Computed values

Calculations on triclinic C2H3KN8O2 (P-1, No. 2) with r2SCAN+rVV10 shifted to the HSE06 gap yield a photon energy at which the direct absorption coefficient reaches 1 μm⁻¹ of 3.69 eV, a computed blueshift of the absorption onset from the bandgap of 0.00 eV, a photon energy at which the direct absorption coefficient reaches 10 μm⁻¹ of 3.75 eV, a direct-transition absorption coefficient α(589 nm) of 0.00 per μm and an ideal PCE at 0.5 μm absorber thickness (direct transitions only) of 0.6 %.